{"compound": "Ga3AlPBi3", "space_group": "Cm", "method": "PET-OMAD-S (machine-learned potential)", "volume of the conventional unit cell [Å³]": 453.7, "number of atoms in the cell": 16, "volume per atom [Å³]": 28.36}
{"compound": "VCo2Ni3", "space_group": "Cm", "method": "r²SCAN", "remark": "doubtful", "volume of the conventional unit cell [Å³]": 131.1, "number of atoms in the cell": 12, "volume per atom [Å³]": 10.93}
{"compound": "Na2SrSbH", "space_group": "I4/mcm", "method": "r2SCAN+rVV10", "volume of the conventional unit cell [Å³]": 477.6, "number of formula units Z": 4}
{"compound": "Ra3CaO4", "space_group": "Cmmm", "method": "HISS+SOC", "volume of the conventional unit cell (16 atoms) [Å³]": 330.8}
{"compound": "Y6AgAu5", "space_group": "Cmmm", "method": "r²SCAN", "volume of the conventional unit cell [Å³]": 555.4, "number of atoms in the cell": 24}
{"compound": "scheelite-type PbWO4", "space_group": "I41/a", "method": "PBE", "volume of the conventional unit cell (24 atoms) [Å³]": 376.3}
{"compound": "InSbSiO6", "space_group": "P312", "method": "HSE06", "volume of the conventional unit cell (9 atoms) [Å³]": 96.75}
{"compound": "ordered W0.5Mo0.5S2", "space_group": "Cm", "method": "r2SCAN+rVV10", "volume of the conventional unit cell (12 atoms) [Å³]": 218.3}
{"compound": "V10CuAg", "space_group": "C2/m", "method": "PET-MAD-S 1.6 (machine-learned potential)", "volume of the conventional unit cell (Z = 2) [Å³]": 323.3}
{"compound": "Sr(NO3)2", "space_group": "Pa-3", "method": "r2SCAN+rVV10", "volume of the conventional unit cell (Z = 4) [Å³]": 456.1}
{"compound": "TaCoNi2", "space_group": "Fmmm", "method": "r2SCAN+rVV10", "volume of the conventional unit cell (16 atoms) [Å³]": 188.7}
{"compound": "Ge2C3", "space_group": "Cm", "method": "PBEsol", "volume of the conventional unit cell (Z = 4) [Å³]": 214.0}
{"compound": "BiAs", "space_group": "Fm-3m", "method": "r2SCAN+rVV10", "volume of the conventional unit cell [Å³]": 212.0, "number of formula units Z": 4}
{"compound": "BiSBr", "space_group": "P2_1/m", "method": "PET-MAD-S 1.6+D3(BJ) (machine-learned potential)", "volume of the conventional unit cell [Å³]": 184.5, "number of formula units Z": 2, "volume per atom [Å³]": 30.75}
{"compound": "AlB6N7", "space_group": "Fmm2", "method": "PBE+D3(BJ)", "volume of the conventional unit cell [Å³]": 527.6, "number of atoms in the cell": 56, "volume per atom [Å³]": 9.422}
{"compound": "MnFe3", "space_group": "P4/mmm", "method": "MACE-MPA-0 (machine-learned potential)", "volume of the conventional unit cell [Å³]": 45.86, "number of atoms in the cell": 4}
{"compound": "alpha-V2O5", "space_group": "Pmmn", "method": "HSE06", "remark": "doubtful: it relaxed to a cell whose proportions differ from the given one's by over 8%", "volume of the conventional unit cell [Å³]": 193.4, "number of formula units Z": 2}
{"compound": "YbCuO2", "space_group": "R-3m", "method": "r2SCAN+U", "volume of the conventional unit cell (hexagonal axes) [Å³]": 176.4, "number of atoms in the cell": 12, "volume per atom [Å³]": 14.70}
{"compound": "SrCa3Sb4N4", "space_group": "Cm", "method": "PBEsol", "volume of the conventional unit cell [Å³]": 502.0, "number of atoms in the cell": 24, "volume per atom [Å³]": 20.92}
{"compound": "LiBF4", "space_group": "I4_1/amd", "method": "PBEsol", "volume of the conventional unit cell [Å³]": 237.4, "number of formula units Z": 4, "volume per atom [Å³]": 9.890}
{"compound": "AcSI", "space_group": "R-3m", "method": "r²SCAN", "volume of the conventional unit cell (hexagonal axes) [Å³]": 717.8, "number of atoms in the cell": 18}
{"compound": "BaPbSc4O8", "space_group": "F-43m", "method": "PBEsol", "volume of the conventional unit cell [Å³]": 811.4, "number of formula units Z": 4, "volume per atom [Å³]": 14.49}
{"compound": "Zn4SeTe3", "space_group": "Cm", "method": "Stillinger-Weber (force field)", "volume of the conventional unit cell [Å³]": 430.9, "number of atoms in the cell": 16, "volume per atom [Å³]": 26.93}
{"compound": "ErAgIn", "space_group": "P-62m", "method": "PBEsol", "volume of the conventional unit cell (9 atoms) [Å³]": 207.7, "volume per atom [Å³]": 23.08}
{"compound": "Cr2CoNi6", "space_group": "Fmmm", "method": "r²SCAN", "volume of the conventional unit cell [Å³]": 396.0, "number of atoms in the cell": 36}
{"compound": "BiAsO4", "space_group": "P21/c", "method": "r²SCAN", "volume of the conventional unit cell [Å³]": 323.8, "number of formula units Z": 4}
{"compound": "FePdNi3", "space_group": "P-1", "method": "r²SCAN", "volume of the conventional unit cell (Z = 2) [Å³]": 118.0}
{"compound": "Zr6InAl", "space_group": "Pm-3", "method": "PBEsol", "volume of the conventional unit cell (8 atoms) [Å³]": 168.8, "volume per atom [Å³]": 21.10}
{"compound": "MgFeF6", "space_group": "R-3", "method": "CHGNet 0.3.0 (machine-learned potential)", "volume of the conventional unit cell (hexagonal axes, Z = 3) [Å³]": 327.6}
{"compound": "Dy2Ru2GaSi3", "space_group": "Pm", "method": "r²SCAN", "volume of the conventional unit cell (8 atoms) [Å³]": 143.7}
{"compound": "Ca2TeF2", "space_group": "Fmmm", "method": "LDA", "volume of the conventional unit cell [Å³]": 363.8, "number of atoms in the cell": 20, "volume per atom [Å³]": 18.19}
{"compound": "3R-CuInO2", "method": "PBE+D3", "volume of the conventional unit cell (hexagonal axes, 12 atoms) [Å³]": 166.8}